Simulation summary

Na$_2$MgCrF$_7$ weberite by r2SCAN+U -> conventional cell volume 537.7 Å³, number of formula units Z 4, volume per atom 12.22 Å³
HfZr$_2$BC (C2/c, no. 15) by r2SCAN+SOC -> conventional cell volume (Z = 4) 323.2 Å³
SrRh$_2$ (Fd$\bar{3}$m, no. 227) by DFT-PBE -> conventional cell volume 466.1 Å³, number of atoms in the cell 24, volume per atom 19.42 Å³
TiTaZn (P4/nmm, no. 129) by DFT-r2SCAN -> conventional cell volume 98.70 Å³, number of atoms in the cell 6
SiSn (Pm, no. 6) by DFT-PBEsol -> conventional cell volume (8 atoms) 221.8 Å³
NaLiB$_2$C$_2$ (Pmm2, no. 25) by AM05 -> conventional cell volume (6 atoms) 52.27 Å³, volume per atom 8.712 Å³
HfCr$_2$C$_2$ (R$\bar{3}$m, no. 166) by MACE-MPA-0 (machine-learned potential) -> conventional cell volume (hexagonal axes, Z = 3) 163.9 Å³
Mg3Pd4Cd2 (P-3m1) by MACE-MPA-0 (machine-learned potential) -> conventional cell volume 156.9 Å³, number of atoms in the cell 9
Ag$_2$MgO$_4$ (I4$_1$/a, no. 88) by DFT-r2SCAN -> conventional cell volume 318.4 Å³, number of atoms in the cell 28
AcIr$_3$Cu$_2$ (P6/mmm, no. 191) by DFT-PBE -> conventional cell volume (6 atoms) 104.9 Å³, volume per atom 17.49 Å³
MnCr(PO$_4$)$_2$ (P2$_1$/m, no. 11) by r2SCAN+U -> conventional cell volume 264.0 Å³, number of formula units Z 2
CaSn4O9 (C2) by MACE-MPA-0 (machine-learned potential) -> conventional cell volume 431.7 Å³, number of atoms in the cell 28
Ge$_3$Si$_2$C (P3m1, no. 156) by DFT-r2SCAN -> conventional cell volume (Z = 1) 109.1 Å³, volume per atom 18.18 Å³
Sr$_6$Al$_4$As$_5$P$_3$ (P1, no. 1) by DFT-PBEsol -> conventional cell volume 459.3 Å³, number of formula units Z 1, volume per atom 25.52 Å³
molybdenum diphosphide (MoP$_2$) (P6$_3$/mmc, no. 194) by DFT-PBEsol -> conventional cell volume 177.3 Å³, number of formula units Z 4
RhIrAl$_2$ (Fm$\bar{3}$m, no. 225) by DFT-PBEsol -> conventional cell volume 212.2 Å³, number of atoms in the cell 16, volume per atom 13.26 Å³